YIrC2 (Amm2)
functional: r2SCAN
cell volume V: 108.5 Å³
number of atoms in the cell: 8

CsMoF3 (Pm-3m)
functional: PET-OMat-S (machine-learned potential)
unit cell volume (5 atoms): 96.97 Å³
volume per atom: 19.39 Å³

cubic perovskite BZO
functional: CHGNet 0.3.0 (machine-learned potential)
unit cell volume: 77.01 Å³
number of atoms in the cell: 5

manganese(II) tungstate (MnWO4) (P2/c)
functional: r²SCAN+U
volume of the unit cell (12 atoms): 139.2 Å³
volume per atom: 11.60 Å³

Na2HgO2 (I4/mmm)
functional: r2SCAN
conventional cell volume: 152.7 Å³
number of atoms in the cell: 10

Al5Ga3N6Sb2 (Cm)
functional: r2SCAN
cell volume: 457.8 Å³
number of atoms in the cell: 32

Mg2ZrTiO6 (P4/mmm)
functional: rigid-ion Morse (force field)
unit-cell volume (10 atoms): 125.5 Å³
volume per atom: 12.55 Å³

MgFeO3 (R-3)
functional: PBE
volume of the unit cell (hexagonal axes, 30 atoms): 291.4 Å³
volume per atom: 9.714 Å³

hexagonal ZnIn2S4 (P-3m1)
functional: r²SCAN+D3(BJ)
unit-cell volume: 322.8 Å³
number of formula units Z: 2

D019 WIr3
functional: PBEsol
volume of the unit cell (Z = 2): 114.4 Å³

Ga2Al2N3Sb (Cm)
functional: r2SCAN
volume of the unit cell (16 atoms): 244.0 Å³

B5N4As (I-4)
functional: LDA
volume of the unit cell (Z = 2): 140.9 Å³
volume per atom: 7.043 Å³

Au3InAl2 (P4/mmm)
functional: HSE12s
unit cell volume: 108.3 Å³
number of formula units Z: 1

HfGeSi2O8 (I-4m2)
functional: SevenNet-l3i5 (machine-learned potential)
unit-cell volume: 249.4 Å³
number of atoms in the cell: 24
volume per atom: 10.39 Å³

NbCo2Pt (P4/mmm)
functional: r2SCAN
unit cell volume (4 atoms): 52.71 Å³
volume per atom: 13.18 Å³

cubic Laves phase LuAl2 (Fd-3m)
functional: PBEsol
cell volume V (Z = 8): 452.7 Å³
volume per atom: 18.86 Å³